First-principles data

| Formula | Space group | System | Functional | Remark | Result |
|---|---|---|---|---|---|
| 4H-silicon carbide | - | substitutional B on the C site neighboring substitutional B on the Si site | HSE06 | - | E_bind for Fermi level at the valence band maximum (positive if bound) 1.67 eV; E_bind for Fermi level in the middle of the gap (positive if bound) -0.34 eV; E_bind for Fermi level at the conduction band minimum (positive if bound) -0.51 eV; E_bind for neutral defects (positive if bound) 1.76 eV |
| magnesium oxide | Fm-3m, #225 | oxygen divacancy | PBE0 | - | E_bind for (V_O-V_O)•••• from V_O•• + V_O•• (positive if bound) -1.42 eV; E_bind for (V_O-V_O)••• from V_O• + V_O•• (positive if bound) -0.53 eV; E_bind for (V_O-V_O)•• from V_O• + V_O• (positive if bound) -0.31 eV; E_bind for (V_O-V_O)• from V_O× + V_O• (positive if bound) 0.36 eV; E_bind for (V_O-V_O)× from V_O× + V_O× (positive if bound) 0.11 eV |
| h-BN | P63/mmc | Al on B's site next to C on N's site | HSE06 | - | E_bind for (Al_B-C_N)• from Al_B× + C_N• (positive if bound) 0.57 eV; E_bind for (Al_B-C_N)× from Al_B× + C_N× (positive if bound) -0.21 eV; E_bind for (Al_B-C_N)′ from Al_B× + C_N′ (positive if bound) -0.34 eV |
| 2H-molybdenum disulphide | P63/mmc, #194 | substitutional Se on the S site neighboring a S vacancy | r2SCAN | - | E_bind for (Se_S-V_S)× from Se_S× + V_S× (positive if bound) 0.02 eV |
| IGZO | P2/m, #10 | Zn-on-Ga antisite defect neighboring a Ga vacancy, modeled as an ordered alloy | HSE06 | Zn_Ga–v_Ga(-4) may not be converged; v_Ga can rearrange into a lower defect | E_bind for Fermi level at the conduction band minimum (positive if bound) -1.22 eV |
| zinc-blende AlAs | F-43m | Be on Al's site next to interstitial H | HSE06 | - | E_bind for (Be_Al-H_i)× from Be_Al′ + H_i• (positive if bound) 0.95 eV |
| beta-gallium(III) oxide | C2/m, #12 | substitutional Sn on the Ga site neighboring a Ga vacancy | PBE0 | Sn_Ga–v_Ga can rearrange into a lower defect; v_Ga can rearrange into a lower defect | E_bind for (Sn_Ga-V_Ga)× from Sn_Ga• + V_Ga′ (positive if bound) 0.84 eV; E_bind for (Sn_Ga-V_Ga)′′ from Sn_Ga• + V_Ga′′′ (positive if bound) 1.54 eV |
| anatase titanium dioxide | I41/amd, #141 | substitutional Y on the Ti site neighboring H in an interstitial position | HSE06 | the host may rearrange around Y_Ti(+1) | E_bind for Fermi level at the host's own trapped hole's level (positive if bound) -0.03 eV |
| α-quartz GeO2 | P3121 | P on Ge's site next to a vacancy of O | HSE06 | the host may rearrange around P_Ge(-1) | E_bind for Fermi level at the conduction band minimum (positive if bound) 0.02 eV |
| bixbyite indium(III) oxide | Ia-3, #206 | substitutional N on the O site neighboring substitutional Zn on the In site | HSE06 | N_O(+5) may not be converged; the host may rearrange around Zn_In(+1) | E_bind for Fermi level at the host's own trapped hole's level (positive if bound) 2.16 eV |
| wurtzite zinc oxide | P63mc, #186 | substitutional Al on the Zn site neighboring substitutional F on the O site | PBE0 | - | E_bind for (Al_Zn-F_O)•• from Al_Zn• + F_O• (positive if bound) -0.80 eV |
| monoclinic hafnia | - | substitutional Al on the Hf site neighboring substitutional Sc on the Hf site | HSE06 | - | E_bind for (Al_Hf-Sc_Hf)′′ from Al_Hf′ + Sc_Hf′ (positive if bound) -0.10 eV |